Simulation summary

crystal & space group & system & functional & remark & result \\
\hline
intermetallic La2Pt3ZnSn4 & P-4m2 & +3% biaxial strain in (001), no Poisson relaxation & r2SCAN & doubtful & strain energy per atom 25.52 meV per atom \\
rock-salt ZrC & - & (110) plane strained biaxially by -3% & PET-OMAD-S (machine-learned potential) & - & strain energy per atom 34.10 meV per atom; average of the two in-plane principal stresses (tension taken as positive) -15.20 GPa \\
BiGaO3 & Cm & +2% biaxial strain in the (001) plane, other dimensions held & PBEsol & - & strain energy per atom 8.366 meV per atom; average of the two in-plane principal stresses (tension taken as positive) 5.156 GPa \\
4H-ZnS & P63mc & +6.75% shear strain between [1-100] and [11-20] & r2SCAN+D3(BJ) & - & strain energy per atom 9.486 meV per atom; shearing stress (τ) 2.335 GPa \\
ScAl3N4 & R3m & +1.5% biaxial strain in the (0001) plane, other dimensions held & vdW-DF & - & strain energy per atom 6.644 meV per atom; average of the two in-plane principal stresses (tension taken as positive) 5.775 GPa \\
GaInPAs & Pmm2 & -3.6% axial strain along [001] at fixed cross-section & r2SCAN & - & strain energy per atom 11.17 meV per atom; σ (uniaxial, tension positive) -4.051 GPa \\
hafnium germanide (Hf2Ge) & I4/mcm & +3% axial strain along [110] at fixed cross-section & MACE-MPA-0 (machine-learned potential) & - & strain energy per atom 12.95 meV per atom; σ (uniaxial, tension positive) 6.914 GPa \\
intermetallic NbRh3 & Pm-3m & (111) plane strained biaxially by -2% & PET-OMat-S (machine-learned potential) & - & strain energy per atom 21.09 meV per atom; average of the two in-plane principal stresses (tension taken as positive) -11.96 GPa \\
intermetallic Ir2CuZn & P4mm & -1.5% strain applied along the [100] axis & MACE-MPA-0 (machine-learned potential) & - & strain energy per atom 2.995 meV per atom; σ (uniaxial, tension positive) -4.757 GPa \\
stannite ZnCu2SiTe4 & - & (110) plane strained biaxially by -1.5% & r2SCAN & - & strain energy per atom 4.371 meV per atom; average of the two in-plane principal stresses (tension taken as positive) -1.699 GPa \\
ordered Ge0.25Si0.75 & P-6m2 & (0001) plane strained biaxially by -2% & r2SCAN-L & - & strain energy per atom 11.82 meV per atom; average of the two in-plane principal stresses (tension taken as positive) -4.806 GPa \\
alpha-UH2O4 & - & (100) plane strained biaxially by +2% & SevenNet-l3i5 (machine-learned potential) & - & strain energy per atom 2.138 meV per atom; average of the two in-plane principal stresses (tension taken as positive) 1.418 GPa \\